Computed values

## Sc6MoO12 (R-3)
r²SCAN results
square root of the per-axis mean-square displacement (MSD) of Sc at 0 K: 0.042 Å
square root of the per-axis mean-square displacement (MSD) of Mo at 0 K: 0.031 Å
square root of the per-axis mean-square displacement (MSD) of O at 0 K: 0.055 Å

## orthorhombic silicon diphosphide (Pnma)
r2SCAN+rVV10 results
square root of the per-axis mean-square displacement (MSD) of Si at 0 K: 0.050 Å
square root of the per-axis mean-square displacement (MSD) of P at 0 K: 0.052 Å

## RuSn2 (I4/mcm)
r²SCAN results
square root of the per-axis mean-square displacement (MSD) of Ru at 0 K: 0.039 Å
square root of the per-axis mean-square displacement (MSD) of Sn at 0 K: 0.036 Å

## Bi4GeTe6S (P-3m1)
r2SCAN+rVV10 results
square root of the per-axis mean-square displacement (MSD) of Bi at 0 K: 0.038 Å
square root of the per-axis mean-square displacement (MSD) of Ge at 0 K: 0.054 Å
square root of the per-axis mean-square displacement (MSD) of Te at 0 K: 0.040 Å
square root of the per-axis mean-square displacement (MSD) of S at 0 K: 0.060 Å

## DyPtSb (F-43m)
r²SCAN results
square root of the per-axis mean-square displacement (MSD) of Dy at 0 K: 0.031 Å
square root of the per-axis mean-square displacement (MSD) of Pt at 0 K: 0.032 Å
square root of the per-axis mean-square displacement (MSD) of Sb at 0 K: 0.034 Å

## K2Ge(IO3)6 (R-3)
r²SCAN results
square root of the per-axis mean-square displacement (MSD) of K at 0 K: 0.064 Å
square root of the per-axis mean-square displacement (MSD) of Ge at 0 K: 0.037 Å
square root of the per-axis mean-square displacement (MSD) of I at 0 K: 0.036 Å
square root of the per-axis mean-square displacement (MSD) of O at 0 K: 0.064 Å

## HoBi2O4Br (P4/mmm)
r²SCAN results
square root of the per-axis mean-square displacement (MSD) of Ho at 0 K: 0.031 Å
square root of the per-axis mean-square displacement (MSD) of Bi at 0 K: 0.030 Å
square root of the per-axis mean-square displacement (MSD) of O at 0 K: 0.056 Å
square root of the per-axis mean-square displacement (MSD) of Br at 0 K: 0.051 Å

## FeGeMoO6 (P42nm)
r2SCAN+U results
square root of the per-axis mean-square displacement (MSD) of Fe at 0 K: 0.039 Å
square root of the per-axis mean-square displacement (MSD) of Ge at 0 K: 0.033 Å
square root of the per-axis mean-square displacement (MSD) of Mo at 0 K: 0.030 Å
square root of the per-axis mean-square displacement (MSD) of O at 0 K: 0.052 Å

## LiLa(CO3)2 (C2/c)
r²SCAN results
square root of the per-axis mean-square displacement (MSD) of Li at 0 K: 0.080 Å
square root of the per-axis mean-square displacement (MSD) of La at 0 K: 0.034 Å
square root of the per-axis mean-square displacement (MSD) of C at 0 K: 0.052 Å
square root of the per-axis mean-square displacement (MSD) of O at 0 K: 0.063 Å

## CaSnIrO6 (P-31c)
r²SCAN results
square root of the per-axis mean-square displacement (MSD) of Ca at 0 K: 0.049 Å
square root of the per-axis mean-square displacement (MSD) of Sn at 0 K: 0.033 Å
square root of the per-axis mean-square displacement (MSD) of Ir at 0 K: 0.028 Å
square root of the per-axis mean-square displacement (MSD) of O at 0 K: 0.056 Å

## MgVO3 (Cmcm)
r2SCAN+U results
square root of the per-axis mean-square displacement (MSD) of Mg at 0 K: 0.050 Å
square root of the per-axis mean-square displacement (MSD) of V at 0 K: 0.038 Å
square root of the per-axis mean-square displacement (MSD) of O at 0 K: 0.061 Å

## GdBiO4 (P21/c)
r²SCAN results
square root of the per-axis mean-square displacement (MSD) of Gd at 0 K: 0.032 Å
square root of the per-axis mean-square displacement (MSD) of Bi at 0 K: 0.026 Å
square root of the per-axis mean-square displacement (MSD) of O at 0 K: 0.058 Å

## InHf3F15 (R-3c)
r²SCAN results
square root of the per-axis mean-square displacement (MSD) of In at 0 K: 0.033 Å
square root of the per-axis mean-square displacement (MSD) of Hf at 0 K: 0.027 Å
square root of the per-axis mean-square displacement (MSD) of F at 0 K: 0.061 Å

## Tm2Cu2O5 (Pna21)
r²SCAN results
square root of the per-axis mean-square displacement (MSD) of Tm at 0 K: 0.030 Å
square root of the per-axis mean-square displacement (MSD) of Cu at 0 K: 0.041 Å
square root of the per-axis mean-square displacement (MSD) of O at 0 K: 0.054 Å

## UWB4 (Cmmm)
r²SCAN results
square root of the per-axis mean-square displacement (MSD) of U at 0 K: 0.024 Å
square root of the per-axis mean-square displacement (MSD) of W at 0 K: 0.025 Å
square root of the per-axis mean-square displacement (MSD) of B at 0 K: 0.053 Å

## PdSeO3 (Pnma)
r²SCAN results
square root of the per-axis mean-square displacement (MSD) of Pd at 0 K: 0.036 Å
square root of the per-axis mean-square displacement (MSD) of Se at 0 K: 0.038 Å
square root of the per-axis mean-square displacement (MSD) of O at 0 K: 0.061 Å

## YZnPO (R-3m)
r²SCAN results
square root of the per-axis mean-square displacement (MSD) of Y at 0 K: 0.036 Å
square root of the per-axis mean-square displacement (MSD) of Zn at 0 K: 0.046 Å
square root of the per-axis mean-square displacement (MSD) of P at 0 K: 0.047 Å
square root of the per-axis mean-square displacement (MSD) of O at 0 K: 0.056 Å

## Ca2CrO4Cl (Pbcm)
r2SCAN+U results
square root of the per-axis mean-square displacement (MSD) of Ca at 0 K: 0.051 Å
square root of the per-axis mean-square displacement (MSD) of Cr at 0 K: 0.039 Å
square root of the per-axis mean-square displacement (MSD) of Cl at 0 K: 0.061 Å
square root of the per-axis mean-square displacement (MSD) of O at 0 K: 0.060 Å

## Ba3CoRu2O9 (P-3m1)
r2SCAN+U results
square root of the per-axis mean-square displacement (MSD) of Ba at 0 K: 0.034 Å
square root of the per-axis mean-square displacement (MSD) of Co at 0 K: 0.040 Å
square root of the per-axis mean-square displacement (MSD) of Ru at 0 K: 0.029 Å
square root of the per-axis mean-square displacement (MSD) of O at 0 K: 0.057 Å

## BaTeSe (Cc)
r2SCAN+rVV10 results
square root of the per-axis mean-square displacement (MSD) of Ba at 0 K: 0.044 Å
square root of the per-axis mean-square displacement (MSD) of Te at 0 K: 0.045 Å
square root of the per-axis mean-square displacement (MSD) of Se at 0 K: 0.053 Å

## YFe3 (P63/mmc)
r²SCAN results
square root of the per-axis mean-square displacement (MSD) of Y at 0 K: 0.038 Å
square root of the per-axis mean-square displacement (MSD) of Fe at 0 K: 0.044 Å

## Cu2Al6O5(BO3)4 (Cm)
r²SCAN results
square root of the per-axis mean-square displacement (MSD) of Cu at 0 K: 0.046 Å
square root of the per-axis mean-square displacement (MSD) of Al at 0 K: 0.043 Å
square root of the per-axis mean-square displacement (MSD) of B at 0 K: 0.050 Å
square root of the per-axis mean-square displacement (MSD) of O at 0 K: 0.053 Å

## Ba3B6O11(OH)2 (Pc)
r²SCAN results
square root of the per-axis mean-square displacement (MSD) of Ba at 0 K: 0.038 Å
square root of the per-axis mean-square displacement (MSD) of H at 0 K: 0.123 Å
square root of the per-axis mean-square displacement (MSD) of B at 0 K: 0.052 Å
square root of the per-axis mean-square displacement (MSD) of O at 0 K: 0.058 Å